Calculated properties

Task: estimate the PBEsol result for Ca<sub>3</sub>AsF<sub>3</sub> [No. 221].
Answer: cell volume V 151.0 Å³, number of atoms in the cell 7 and volume per atom 21.56 Å³

Task: estimate the HSE06+D3 result for MoTe<sub>7</sub>S<sub>16</sub> [No. 166].
Answer: cell volume V (hexagonal axes) 1644 Å³, number of formula units Z 3 and volume per atom 22.83 Å³